Q: What does DFT-r2SCAN give for orthorhombic ZnGeN2 (Pna21) (-2% uniaxial strain along [100])?
A: The maximum distance from Zn to its first-shell neighbors is 2.040 Å and the average transverse strain is 0.512 %.